According to r2SCAN+rVV10, BaSb₃ (C2/m, monoclinic) has a volume of the conventional unit cell of 556.8 Å³ and a number of formula units Z of 4.
According to r²SCAN, La₅Ni₂₄Rh₂Ir₆ (P6/mmm, hexagonal) has a volume of the conventional unit cell of 524.7 Å³ and a number of atoms in the cell of 37.
According to r²SCAN, YAu₄ (C2/m, monoclinic) has a volume of the conventional unit cell (10 atoms) of 191.4 Å³.
According to DFT-LDA, SrAg₂GeS₄ (I222, orthorhombic) has a volume of the conventional unit cell of 334.9 Å³ and a number of formula units Z of 2.
At the GGA-PBEsol level, Mg₃BeSeTe₃ (Pmm2, orthorhombic) shows a volume of the conventional unit cell of 227.8 Å³, a number of atoms in the cell of 8 and a volume per atom of 28.47 Å³.
At the revPBE+D3 level, 1T-ZrS₂ (P-3m1, trigonal) shows a volume of the conventional unit cell of 62.91 Å³, a number of atoms in the cell of 3 and a volume per atom of 20.97 Å³.
According to r²SCAN, B₃PSb₂ (P3m1, trigonal) has a volume of the conventional unit cell of 95.52 Å³ and a number of formula units Z of 1.
At the r²SCAN level, Y₂AlSn₂ (Immm, orthorhombic) shows a volume of the conventional unit cell (10 atoms) of 254.1 Å³.
According to PET-MAD-S 1.6+D3(BJ) (machine-learned potential), BaLa2Nb2O9 (I4/mmm) has a volume of the conventional unit cell of 389.8 Å³ and a number of atoms in the cell of 28.
According to PET-OMat-S (machine-learned potential), YMg4In (F-43m) has a volume of the conventional unit cell (24 atoms) of 602.5 Å³.
At the r2SCAN+rVV10 level, AuRuF₆ (C2/m, monoclinic) shows a volume of the conventional unit cell (16 atoms) of 214.9 Å³.
At the r²SCAN level, B₂O₃-I shows a volume of the conventional unit cell of 136.8 Å³ and a number of atoms in the cell of 15.
According to MACE-MPA-0+D3(BJ) (machine-learned potential), β-InSe has a volume of the conventional unit cell (8 atoms) of 242.8 Å³ and a volume per atom of 30.35 Å³.
At the PBE+D3 level, Na₂AgCuI₄ (P-42m, tetragonal) shows a volume of the conventional unit cell of 292.9 Å³ and a number of atoms in the cell of 8.
According to DFT-LDA, GaIn₂N₃ (P3m1, trigonal) has a volume of the conventional unit cell of 83.49 Å³ and a number of atoms in the cell of 6.
According to LAK, Th₂Se₅ (Pbcn, orthorhombic) has a volume of the conventional unit cell of 722.7 Å³, a number of formula units Z of 4 and a volume per atom of 25.81 Å³.
According to SevenNet-0 (machine-learned potential), W₂Co₂CS (Pmn2₁, orthorhombic) has a volume of the conventional unit cell of 140.0 Å³, a number of formula units Z of 2 and a volume per atom of 11.67 Å³.
According to BEEF-vdW, SrCuZnGe₂ (I-4m2, tetragonal) has a volume of the conventional unit cell of 202.1 Å³, a number of formula units Z of 2 and a volume per atom of 20.21 Å³.
At the GGA-PBEsol level, NaBiSSe (R3m, rhombohedral) shows a volume of the conventional unit cell (hexagonal axes, Z = 3) of 298.6 Å³ and a volume per atom of 24.88 Å³.
According to r2SCAN+rVV10, ScNbTe₃ (P3m1, trigonal) has a volume of the conventional unit cell of 135.4 Å³ and a number of atoms in the cell of 5.
At the PBEsol+U level, CdZn₂SeTe₂ (P3m1, trigonal) shows a volume of the conventional unit cell (6 atoms) of 169.4 Å³ and a volume per atom of 28.23 Å³.
At the GGA-PBEsol level, B2 HfRu (Pm-3m) shows a volume of the conventional unit cell (Z = 1) of 32.86 Å³.
At the vdW-DF2 level, CaZn₂P₂ (P-3m1, trigonal) shows a volume of the conventional unit cell of 103.9 Å³ and a number of atoms in the cell of 5.
At the HSE level, InGa₅B₂As₈ (R3m, rhombohedral) shows a volume of the conventional unit cell (hexagonal axes, 48 atoms) of 1018 Å³ and a volume per atom of 21.21 Å³.
At the r²SCAN level, NiSi (Pmmn) shows a volume of the conventional unit cell (4 atoms) of 45.22 Å³.
At the GGA-PBEsol level, AgAuIn₄ (Pmma, orthorhombic) shows a volume of the conventional unit cell (12 atoms) of 267.8 Å³.
According to r2SCAN+U, Mg₁₄ZnMnO₁₆ (P4/mmm, tetragonal) has a volume of the conventional unit cell of 302.4 Å³, a number of formula units Z of 1 and a volume per atom of 9.450 Å³.
At the SOGGA level, Na₂NbBr₄I₂ (I4/mmm, tetragonal) shows a volume of the conventional unit cell of 562.6 Å³, a number of formula units Z of 2 and a volume per atom of 31.26 Å³.
At the r2SCAN+rVV10 level, Pr₂CCl₂ (R-3m, rhombohedral) shows a volume of the conventional unit cell (hexagonal axes, 15 atoms) of 373.8 Å³ and a volume per atom of 24.92 Å³.
According to r²SCAN, MnFeZn₄ (P4/mmm, tetragonal) (remark: doubtful) has a volume of the conventional unit cell of 81.68 Å³ and a number of formula units Z of 1.
At the r²SCAN level, Li₂AuP (Cmcm, orthorhombic) shows a volume of the conventional unit cell (16 atoms) of 267.4 Å³.
At the PET-OMat-S+D3(BJ) (machine-learned potential) level, AlPGeS (P3m1, trigonal) shows a volume of the conventional unit cell of 84.07 Å³ and a number of formula units Z of 1.